Simulation summary

Q: What does r2SCAN+rVV10 give for SrAu2SnSe4 in No. 23?
A: The C44 is 3.9 GPa, the C55 is 16.3 GPa and the C66 is 7.6 GPa.

Task: estimate the r²SCAN result for Tl2MgRh3F12 in No. 166.
Answer: 2p orbital population per F atom (occupied states) 5.6 and occupied F 2p band centre relative to E_F -6.12 eV

Q: What does r²SCAN give for Sr2PtH6 in No. 64 (at 300 K)?
A: The cubic anharmonic force as a percentage of the harmonic force at classical thermal displacements is 22.

Task: estimate the r2SCAN+rVV10 result for beryllium sulfide in No. 164.
Answer: C11 172 GPa, C12 48.8 GPa, C13 6.0 GPa, C33 35.1 GPa, C44 6.0 GPa and C14 0.6 GPa

Task: estimate the r2SCAN+rVV10 result for C13H15BrNO5Re in No. 2.
Answer: V_zz at the N nucleus -5.14 ×10²¹ V/m², asymmetry parameter η of the N EFG tensor 0.03, absolute value of the nuclear quadrupole coupling constant of nitrogen 2.54 MHz, highest NQR transition frequency for N 1.92 MHz, V_zz at the Re nucleus -17.2 ×10²¹ V/m² and asymmetry parameter η of the Re EFG tensor 0.11

Task: estimate the r²SCAN result for K2B4O5(OH)4 in No. 60.
Answer: 3p orbital population per K atom (occupied states) 6.0, centre of gravity of the occupied K 3p states with respect to the top of the valence band -10.99 eV, 1s orbital population per H atom (occupied states) 0.4, centre of gravity of the occupied H 1s states with respect to the top of the valence band -6.21 eV, 2p orbital population per B atom (occupied states) 1.1 and centre of gravity of the occupied B 2p states with respect to the top of the valence band -4.78 eV

Task: estimate the RPA+ on r2SCAN's orbitals result for diffusion of the Cl(O)-V(O) complex in monoclinic zirconia (q=+1) (remark: At the highest saddle the closed shell isn't the lowest electronic state; this method missed its lab check).
Answer: hopping barrier within the (1 0 0) plane 2.57 eV

Q: What does r²SCAN give for Zn2GeF8 in No. 12?
A: The 3d orbital population per Zn atom (occupied states) is 10, the centre of gravity of the occupied Zn 3d states with respect to the top of the valence band is -2.82 eV, the 4s orbital population per Ge atom (occupied states) is 0.5, the centre of gravity of the occupied Ge 4s states with respect to the top of the valence band is -7.89 eV, the 4p orbital population per Ge atom (occupied states) is 0.7 and the centre of gravity of the occupied Ge 4p states with respect to the top of the valence band is -4.87 eV.

Task: estimate the r2SCAN+rVV10 with HSE06 band edges result for a Bi-site vacancy in RbBi5Te8 in No. 12 (site 4i at 0.2 0 0.85, in the growth that favours it most) (remark: further charges may be stable).
Answer: midgap formation energy 0.74 eV

Task: estimate the r2SCAN+U+rVV10 result for Cs3SrMn2Cl9 in No. 164.
Answer: DOS effective mass m_d* of the conduction band 10 m_0, electron effective density of states (Nc) at 300 K 8.3e+20 cm^-3, separation between the lowest conduction band and the next one of the same spin 0.00 eV, valence-band hole effective mass 8.5 m_0, valence-band density-of-states effective mass 13 m_0 and valence band effective density of states N_v at 300 K 1.2e+21 cm^-3

Task: estimate the r2SCAN+rVV10 result for C7H13NO4 in No. 7.
Answer: conduction-band effective mass at 12° from the a axis 3.3 m_0, electron effective mass m_e* along the b direction 4.0 m_0 and effective mass of electrons at an angle of 12° to the normal of the ab plane 25 m_0

Task: estimate the r²SCAN result for Zr5Ru4In in No. 123.
Answer: average Bader charge of Zr 1.43 e, average Bader charge of Ru -1.57 e and average Bader charge of In -0.87 e

Q: What does r2SCAN with HSE06 band edges give for a Ca-site vacancy in Ca2Ti3O8 in No. 12 (in the growth that favours it most) (remark: further charges may be stable)?
A: The midgap formation energy is 2.11 eV.

Q: What does r²SCAN give for a neutral Gd-site vacancy in LaGdHf2O7 in No. 74 (Gd-rich)?
A: The E_f (unrelaxed) is 15.60 eV and the change in total magnetic moment is 6 Bohr magnetons.

Task: estimate the LDA result for the V5Se2S2 (001) surface in No. 12 (19.3 Å film).
Answer: N(E) within ~0.2 eV of E_F 0.849 states/eV per atom

Q: What does HSE06 give for TaNbNi in Fmmm?
A: The average volume per atom is 15 Å3/atom.

Q: What does r2SCAN+U give for MgSc2V2O8 in No. 5?
A: The calculated minimum direct band gap is 1.26 eV.

Task: estimate the HSE06 with spin–orbit coupling result for electrons as charge carriers in KNaSe in No. 62.
Answer: maximum S²σ/τ at 300 K 2.1 ×10¹⁰ W/(m K² s), maximum S²σ/τ at 600 K 5.7 ×10¹⁰ W/(m K² s) and maximum S²σ/τ at 900 K 10 ×10¹⁰ W/(m K² s)

Task: estimate the r2SCAN with spin–orbit coupling result for Fe5As4 in I4/m.
Answer: MCA constant 0.46 MJ/m³, magnetic anisotropy energy (MAE) 0.076 meV per magnetic atom, anisotropy field 1.2 T, dimensionless magnetic hardness (κ) 0.76, upper bound on (BH)_max 200 kJ/m³ and total spin magnetisation (μ₀M_spin) 1.00 T

Q: What does r²SCAN give for HfRh5In4 in No. 123?
A: The DOS at E_F is 0.50 per eV per atom.

Q: What does r²SCAN give for ScZrN in No. 186?
A: The crystal density is 5.33 g/cc, the decomposition energy (negative if stable) is 38 meV atom⁻¹, the atomization energy per atom is 6.26 eV per atom and the DOS at E_F is 0.38 per eV per atom.

Q: What does HSE06 give for TaSe2S in No. 63?
A: The calculated VBM–CBM gap is 0.0 eV.

Q: What does r2SCAN+U give for Mg4MnO5 in No. 12?
A: The high-frequency edge of the phonon DOS is 677 cm^-1, the highest LO phonon frequency at Γ is 669 cm^-1, the first moment of the normalized phonon density of states is 370 cm^-1, the T_D derived from the average phonon frequency is 710 K, the widest gap in the phonon density of states is 0 cm^-1 and the zero-point vibrational energy (ZPVE) is 68.8 meV atom⁻¹.

Q: What does r²SCAN give for ScHfFeCu in P4mm?
A: The absolute value of the nuclear quadrupole coupling constant of copper is 11.1 MHz and the highest NQR transition frequency for Cu is 5.57 MHz.

Task: estimate the r²SCAN result for Zn3SeS2 in No. 9.
Answer: modulus of elasticity in shear 34 GPa and Young's modulus E 88 GPa

Task: estimate the r2SCAN+rVV10 result for KDyS2 (10-14) with a cubic CuI (110) overlayer.
Answer: W_sep 0.462 J/m², shortest nearest-neighbour distance across the interface 2.19 angstrom and interface dipole 1.51 eV

Q: What does r²SCAN give for YTaPt2Sn2 in No. 31?
A: The modulus of elasticity in shear is 63.2 GPa, the Young's modulus E is 164 GPa, the Poisson ratio (ν) is 0.30, the crystal density is 11.3 g/cc, the K is 133 GPa and the universal anisotropic index is 0.05.

Task: estimate the HSE06 result for Os on the Al site in a-AlO (atomic ratio Al:O = 40:60) (mean over sites) (remark: this method failed its lab check; a learned potential made the glass).
Answer: (3+/2+) defect level above the top of the valence band 0.38 eV, (3+/2+) defect level below the bottom of the conduction band 5.09 eV, (2+/1+) defect level above the top of the valence band 1.69 eV, (2+/1+) defect level below the bottom of the conduction band 3.77 eV, (1+/0) defect level above the top of the valence band 2.93 eV and (1+/0) defect level below the bottom of the conduction band 2.54 eV

Q: What does r²SCAN give for ZnTaNbN4 in No. 74?
A: The average volume per atom is 12 Å3/atom.

Q: What does r²SCAN give for GaSb3(PO4)6 in No. 146?
A: The m_e* (∥ ab) is 0.78 m_0 and the electron effective mass m_e* along the c direction is 0.68 m_0.

Task: estimate the PET-MAD-S 1.6 (machine-learned potential) result for YGaF6 in No. 225.
Answer: lowest optical phonon frequency at Γ (imaginary shown as negative) -42.84 cm^-1

Task: estimate the DD-RSH-CAM result for Al on the Zn site in wurtzite-kesterite Ag2ZnSiS4.
Answer: (1+/1-) defect level above the top of the valence band 3.25 eV and (1+/1-) defect level below the bottom of the conduction band 0.29 eV